PET-OMat-S+D3(BJ) (machine-learned potential) gives Sb₂Se₂Te in #166 (-3% axial strain along [112̄0] at fixed cross-section) an energy relative to the unstrained cell of 6.132 meV/atom and a uniaxial stress, positive in tension of -2.319 GPa.
DFT (r2SCAN) gives Ag2In in Cmcm (+1.5% biaxial strain in the (001) plane) (remark: doubtful) an energy relative to the unstrained cell of 3.023 meV/atom.
DFT (r2SCAN) gives Cl₆InLi₂Na in #146 ((101̄0) plane strained biaxially by -1.6%) an energy relative to the unstrained cell of 1.785 meV/atom and a mean in-plane stress, positive in tension of -0.821 GPa.
Tersoff (force field) predicts that hexagonal-diamond germanium in #194 (+1.5% shear, axes [0001] and [112̄0]) has an energy relative to the unstrained cell of 0.851 meV/atom and a shear stress of 0.803 GPa.
Stillinger-Weber (force field) gives CdHgSe2 in Cm (+1.5% biaxial strain in the (001) plane) an energy relative to the unstrained cell of 3.387 meV/atom and a mean in-plane stress, positive in tension of 1.278 GPa.
DFT (LDA) predicts that Al₂Cu₂S₃Te in #5 ((100) plane strained biaxially by +1.5%) has an energy relative to the unstrained cell of 2.423 meV/atom and a mean in-plane stress, positive in tension of 1.295 GPa.
DFT (r2SCAN) predicts that NaScBi2O6 in R3 (+3% biaxial strain in the (0001) plane) has an energy relative to the unstrained cell of 17.14 meV/atom and a mean in-plane stress, positive in tension of 6.436 GPa.
PET-OMAD-S (machine-learned potential) gives wurtzite carborundum (+1.5% shear, axes [11̄00] and [112̄0]) an energy relative to the unstrained cell of 1.383 meV/atom and a shear stress of 2.833 GPa.
rigid-ion Morse (force field) gives MnO₃Ti-II ((0001) plane strained biaxially by -0.8%) an energy relative to the unstrained cell of 1.643 meV/atom and a mean in-plane stress, positive in tension of -3.038 GPa.
DFT (PBEsol) gives Ba₃Bi₄Cu₂Mg₂ in #164 ((0001) plane strained biaxially by +2%) an energy relative to the unstrained cell of 6.424 meV/atom and a mean in-plane stress, positive in tension of 1.662 GPa.
PET-OMat-S (machine-learned potential) predicts that beta-MoGe2 in I4/mmm (-2.4% biaxial strain in the (100) plane) has an energy relative to the unstrained cell of 19.11 meV/atom and a mean in-plane stress, positive in tension of -8.774 GPa.
r2SCAN+D3(BJ) gives SnGeSSe3 in P21/m (+3% biaxial strain in the (100) plane) an energy relative to the unstrained cell of 18.58 meV/atom and a mean in-plane stress, positive in tension of 4.009 GPa.